Task: estimate the r2SCAN+rVV10 result for Hg3In2Se5S (space group R3).
Answer: unit cell volume (hexagonal axes) 925.3 Å³ and number of formula units Z 3

Q: What does DFT (r2SCAN) give for Mo3Ti (space group Immm, #71)?
A: The unit cell volume is 124.9 Å³ and the number of formula units Z is 2.

Q: What does DFT (PBEsol) give for GaAlSb2O8 (space group P2, #3)?
A: The unit cell volume is 125.1 Å³ and the number of formula units Z is 1.

Q: What does SevenNet-0 (machine-learned potential) give for Ni3Cu (space group Pm-3m, #221)?
A: The cell volume V is 43.95 Å³, the number of formula units Z is 1 and the volume per atom is 10.99 Å³.

Task: estimate the hybrid DFT (HSE06) result for ZnBeGe2Sb4 (space group I-42m, #121).
Answer: conventional cell volume (Z = 2) 428.6 Å³

Q: What does DFT (PBEsol) give for ZnAg2Ba2O2S2 (space group I4/mmm, #139)?
A: The cell volume V (Z = 2) is 327.7 Å³ and the volume per atom is 18.20 Å³.

Task: estimate the DFT (PBEsol) result for Rh2KP2 (space group I4/mmm, #139).
Answer: unit cell volume (Z = 2) 194.0 Å³ and volume per atom 19.40 Å³

Task: estimate the DFT (r2SCAN) result for Sr2Pd5AuGa2 (space group P4mm).
Answer: volume of the conventional unit cell 200.6 Å³, number of atoms in the cell 10 and volume per atom 20.06 Å³

Q: What does MS0 give for Mo3NbTa2 (space group P4/mmm, #123)?
A: The cell volume (6 atoms) is 98.53 Å³.

Q: What does DFT (r2SCAN) give for Ta2HfC2 (space group C2/m, #12)?
A: The unit cell volume is 136.8 Å³ and the number of formula units Z is 2.

Task: estimate the MN15 result for GaB2N2P (space group P3m1, #156).
Answer: volume of the unit cell 114.9 Å³ and number of atoms in the cell 12

Task: estimate the MACE-MPA-0 (machine-learned potential) result for Bi3Sn4In4Sb (space group P3m1, #156).
Answer: unit cell volume 370.9 Å³, number of formula units Z 1 and volume per atom 30.91 Å³

Task: estimate the LAK result for Ni5Ge3 (space group C2/c, #15).
Answer: unit cell volume 406.8 Å³ and number of atoms in the cell 32

Q: What does AM05 give for Re5As4 (space group I4/m, #87)?
A: The volume of the conventional unit cell (Z = 2) is 296.5 Å³.

Q: What does DFT (PBEsol) give for SnAl2SrO6 (space group I-42m, #121)?
A: The volume of the conventional unit cell is 206.1 Å³ and the number of formula units Z is 2.

Q: What does DFT (r2SCAN) give for Co(OH)2 (space group P212121)?
A: The unit cell volume is 205.8 Å³, the number of formula units Z is 4 and the volume per atom is 10.29 Å³.

Task: estimate the PET-OMat-S (machine-learned potential) result for MoTiN2 (space group P-6, #174).
Answer: unit cell volume 127.2 Å³ and number of formula units Z 3

Task: estimate the SevenNet-0 (machine-learned potential) result for SnCe2O (space group P4/nmm, #129).
Answer: unit cell volume (Z = 2) 194.0 Å³

Q: What does DFT (PBEsol) give for Ga2InAs2Sb (space group Cm, #8)?
A: The cell volume V (24 atoms) is 636.0 Å³.

Task: estimate the r2SCAN+rVV10 result for Hf2Y3RbO9 (space group P21/m, #11).
Answer: cell volume V (60 atoms) 841.2 Å³

Task: estimate the DFT (PBE) result for C2Ge5Si5 (space group Pm, #6).
Answer: conventional cell volume 218.9 Å³ and number of formula units Z 1

Task: estimate the DFT (r2SCAN) result for EuLiCl3 (space group Cmcm, #63).
Answer: unit cell volume 443.2 Å³, number of formula units Z 4 and volume per atom 22.16 Å³

Q: What does DFT (PBEsol) give for AlGa2InSb4 (space group R3m, #160)?
A: The unit cell volume (hexagonal axes) is 725.7 Å³ and the number of formula units Z is 3.

Task: estimate the DFT (r2SCAN) result for Al2AgCo (space group Cmme, #67).
Answer: unit cell volume (Z = 4) 219.5 Å³ and volume per atom 13.72 Å³